Calculated properties

InGa$_{2}$Sb$_{3}$ [P3m1, #156] was studied in PET-MAD-S 1.6+D3(BJ) (machine-learned potential), where its unit cell volume (12 atoms) equals 364.8 Å³. Within r2SCAN, AcGaNpO$_{6}$ [P312, #149] is found to have a unit cell volume (9 atoms) of 134.6 Å³. CoNiTi$_{2}$O$_{6}$ [R3, #146] was studied in rigid-ion Morse (force field) (remark: not the ground state), where its unit cell volume (hexagonal axes, 30 atoms) equals 314.8 Å³. Within r2SCAN+rVV10, MgCdZn2S4 [Pc] is found to have a unit cell volume of 343.0 Å³, a number of atoms in the cell of 16 and a volume per atom of 21.44 Å³. Within rev-vdW-DF2, L12 ScPd$_{3}$ [Pm$\bar{3}$m, #221] is found to have a unit cell volume (4 atoms) of 63.20 Å³ and a volume per atom of 15.80 Å³. Ba$_{4}$CuScHf$_{2}$O$_{9}$Te [P4/nmm, #129] was studied in r2SCAN, where its unit cell volume (Z = 2) equals 596.9 Å³. Within r2SCAN+rVV10, Cs2Ba3Bi4 [P21/c] is found to have a unit cell volume (Z = 2) of 809.1 Å³. Ba2ZnO2Cl2 [C2/m] was studied in HISS+SOC, where its unit cell volume (Z = 2) equals 324.2 Å³ and its volume per atom equals 23.16 Å³. Ti$_{2}$ZrSnS$_{8}$ [Cm, #8] was studied in r2SCAN+D3(BJ), where its unit cell volume (Z = 2) equals 511.9 Å³. Within r2SCAN+D3(BJ), PtPdSeS$_{3}$ [Cm, #8] is found to have a unit cell volume (12 atoms) of 242.6 Å³ and a volume per atom of 20.22 Å³. C25H35NO4 [P1] was studied in r2SCAN+rVV10, where its unit cell volume equals 543.4 Å³, its number of formula units Z equals 1 and its volume per atom equals 8.360 Å³. Within SevenNet-0 (machine-learned potential), FeCu$_{8}$ [I4/mmm, #139] is found to have a unit cell volume (Z = 2) of 211.7 Å³. Within r2SCAN, BaNi$_{4}$TlAs$_{4}$ [Cmmm, #65] is found to have a unit cell volume of 398.2 Å³ and a number of formula units Z of 2. PdAu4In2 [Cmmm] was studied in r2SCAN, where its unit cell volume equals 270.5 Å³, its number of atoms in the cell equals 14 and its volume per atom equals 19.32 Å³. SnSi$_{3}$ [Imm2, #44] was studied in GFN1-xTB (tight binding), where its unit cell volume equals 385.7 Å³ and its number of formula units Z equals 4. Mg$_{2}$Ti$_{5}$ReN$_{8}$ [Immm, #71] was studied in r2SCAN, where its unit cell volume equals 305.3 Å³ and its number of atoms in the cell equals 32. CaSc$_{2}$ZrO$_{6}$ [R3, #146] was studied in r2SCAN, where its unit cell volume (hexagonal axes, Z = 3) equals 375.2 Å³. TiOF [Pmn2$_{1}$, #31] was studied in r2SCAN, where its unit cell volume (Z = 2) equals 69.42 Å³. Within r2SCAN+rVV10, Nb$_{5}$Ge$_{3}$ [I4/mcm, #140] is found to have a unit cell volume of 533.8 Å³, a number of atoms in the cell of 32 and a volume per atom of 16.68 Å³. Within SevenNet-l3i5 (machine-learned potential), SrCoCu2O4 [P4/mmm] is found to have a unit cell volume of 109.2 Å³, a number of atoms in the cell of 8 and a volume per atom of 13.65 Å³. Within r2SCAN, TlCrBrCl2 [Cmcm] is found to have a unit cell volume (Z = 4) of 552.4 Å³. Within PBEsol, ZrGeSi$_{2}$O$_{8}$ [I$\bar{4}$, #82] is found to have a unit cell volume of 225.6 Å³ and a number of formula units Z of 2. MgSc$_{2}$F$_{8}$ [C2/m, #12] was studied in r2SCAN, where its unit cell volume (22 atoms) equals 258.9 Å³ and its volume per atom equals 11.77 Å³. Within PET-OMat-S (machine-learned potential), Mo$_{7}$WN$_{8}$ [C2/m, #12] is found to have a unit cell volume of 323.5 Å³ and a number of formula units Z of 2.